{"formula": "β-Ga2O3", "xc": "r2SCAN+rVV10", "volume of the conventional unit cell [Å³]": 208.4, "number of formula units Z": 4, "volume per atom [Å³]": 10.42}
{"formula": "FeCo3", "sg": "No. 123", "xc": "MEAM (force field)", "unit-cell volume (Z = 2) [Å³]": 90.86}
{"formula": "ZnTa3S6", "sg": "No. 193", "xc": "GGA-PBEsol", "unit cell volume [Å³]": 360.8, "number of formula units Z": 2, "volume per atom [Å³]": 18.04}
{"formula": "Li2TeCl6", "sg": "No. 162", "xc": "r2SCAN+rVV10", "volume of the conventional unit cell [Å³]": 206.8, "number of formula units Z": 1}
{"formula": "NbCrMo", "sg": "Imma", "xc": "GGA-PBEsol", "volume of the conventional unit cell (Z = 4) [Å³]": 181.8, "volume per atom [Å³]": 15.15}
{"formula": "BaGa4Zn3", "sg": "No. 123", "xc": "GGA-PBEsol", "volume of the conventional unit cell [Å³]": 157.6, "number of atoms in the cell": 8}
{"formula": "Li2MgSiS4", "sg": "No. 121", "xc": "r²SCAN", "conventional cell volume [Å³]": 319.7, "number of formula units Z": 2}
{"formula": "CdAt2", "sg": "No. 122", "xc": "GGA-PBEsol", "unit cell volume (12 atoms) [Å³]": 514.8}
{"formula": "PdSnTe3", "sg": "No. 12", "xc": "r2SCAN+rVV10", "unit-cell volume (Z = 4) [Å³]": 651.6, "volume per atom [Å³]": 32.58}
{"formula": "wurtzite MgSe", "xc": "PET-OMAD-S+D3(BJ) (machine-learned potential)", "unit cell volume [Å³]": 101.2, "number of atoms in the cell": 4, "volume per atom [Å³]": 25.29}
{"formula": "chalcopyrite ZnSnAs2", "xc": "r2SCANh", "unit-cell volume (Z = 4) [Å³]": 402.4, "volume per atom [Å³]": 25.15}
{"formula": "TiW", "sg": "Fd-3m", "xc": "OFR2", "unit cell volume [Å³]": 253.6, "number of formula units Z": 8}
{"formula": "AgCu2Al6", "sg": "No. 10", "xc": "r²SCAN", "cell volume (9 atoms) [Å³]": 153.8}
{"formula": "BaCaPd2O5", "sg": "No. 4", "xc": "r²SCAN", "conventional cell volume [Å³]": 269.5, "number of formula units Z": 2, "volume per atom [Å³]": 14.97}
{"formula": "AuScO2", "sg": "R-3m", "xc": "MACE-MPA-0 (machine-learned potential)", "unit cell volume (hexagonal axes) [Å³]": 171.0, "number of atoms in the cell": 12}
{"formula": "Sr2SiO4", "sg": "Fddd", "xc": "AM05", "unit cell volume (56 atoms) [Å³]": 849.2}
{"formula": "Ni2InAl", "sg": "P4/mmm", "xc": "r²SCAN", "cell volume (4 atoms) [Å³]": 53.72, "volume per atom [Å³]": 13.43}
{"formula": "Sr4Ni3C18", "sg": "No. 164", "xc": "r2SCAN+rVV10", "volume of the unit cell (25 atoms) [Å³]": 313.0}
{"formula": "Na3Ca3AsSb2", "sg": "No. 189", "xc": "PET-OMat-S (machine-learned potential)", "unit cell volume (9 atoms) [Å³]": 250.6}
{"formula": "SrPdCu4", "sg": "No. 216", "xc": "GGA-PBEsol", "unit cell volume [Å³]": 359.5, "number of atoms in the cell": 24, "volume per atom [Å³]": 14.98}
{"formula": "Cs4Zn2SnSi", "sg": "No. 38", "xc": "HSE", "cell volume [Å³]": 671.1, "number of formula units Z": 2}
{"formula": "GaAl5P6", "sg": "No. 157", "xc": "SevenNet-l3i5 (machine-learned potential)", "unit cell volume (Z = 1) [Å³]": 250.3}
{"formula": "TaNb2Si2", "sg": "P4/mbm", "xc": "AM05", "unit cell volume (10 atoms) [Å³]": 155.3}
{"formula": "antiperovskite Li3OF", "sg": "Pm-3m", "xc": "GGA-PBEsol", "conventional cell volume [Å³]": 48.55, "number of formula units Z": 1}
{"formula": "KBiTi2O6", "sg": "No. 225", "xc": "SevenNet-0 (machine-learned potential)", "volume of the unit cell (Z = 4) [Å³]": 482.9, "volume per atom [Å³]": 12.07}
{"formula": "CaScCu2Pb2", "sg": "No. 164", "xc": "r2SCAN+rVV10", "unit cell volume (Z = 1) [Å³]": 130.5}
{"formula": "WMnZnAl9", "sg": "No. 187", "xc": "SevenNet-0 (machine-learned potential)", "cell volume [Å³]": 189.9, "number of formula units Z": 1}
{"formula": "AgIO3", "sg": "No. 29", "xc": "r2SCAN0", "unit cell volume (40 atoms) [Å³]": 626.4, "volume per atom [Å³]": 15.66}
{"formula": "Ca3V12SbO32", "sg": "Cm", "xc": "HSE", "unit cell volume [Å³]": 1311, "number of formula units Z": 2, "volume per atom [Å³]": 13.66}
{"formula": "Y3Pt2AuIn3", "sg": "No. 189", "xc": "GGA-PBEsol", "cell volume [Å³]": 192.3, "number of atoms in the cell": 9, "volume per atom [Å³]": 21.37}
{"formula": "Ga27As25N2", "sg": "No. 1", "xc": "r²SCAN", "unit cell volume (54 atoms) [Å³]": 1171}
{"formula": "CsSn4Bi3", "sg": "No. 123", "xc": "r²SCAN", "volume of the unit cell [Å³]": 297.5, "number of formula units Z": 1}